{"formula": "LiCrSi2O6 pyroxene", "sg": "#14", "xc": "r2SCAN+U", "unit cell volume (Z = 4) [Å³]": 404.4}
{"formula": "Ti10TaNbSb4", "sg": "#121", "xc": "PET-MAD-S 1.6 (machine-learned potential)", "unit cell volume [Å³]": 565.6, "number of formula units Z": 2}
{"formula": "Pt8Ag", "sg": "#139", "xc": "PET-OMAD-S (machine-learned potential)", "unit cell volume (18 atoms) [Å³]": 275.4}
{"formula": "BaAl2Ge2", "sg": "#69", "xc": "BEEF-vdW", "remark": "doubtful: it relaxed to a cell whose proportions differ from the given one's by over 8%", "unit cell volume [Å³]": 482.2, "number of formula units Z": 4, "volume per atom [Å³]": 24.11}